1. orthorhombic In8Ag2Cu3 (space group Cmmm): DFT-r2SCAN minimum Cu–In interatomic distance 2.77 Å, minimum Ag–In interatomic distance 2.80 Å
2. Sr2LaPuO6 (space group P21/c): DFT-r2SCAN minimum Pu–O interatomic distance 2.13 Å, minimum La–O interatomic distance 2.38 Å, minimum Sr–O interatomic distance 2.50 Å
3. orthorhombic Ni2La3Si7 (space group Cmmm): DFT-r2SCAN minimum Ni–Si interatomic distance 2.30 Å, minimum La–Si interatomic distance 2.97 Å
4. tetragonal Ni9EuSi2 (space group I41/amd): DFT-r2SCAN minimum Ni–Si interatomic distance 2.31 Å, minimum Eu–Ni interatomic distance 3.02 Å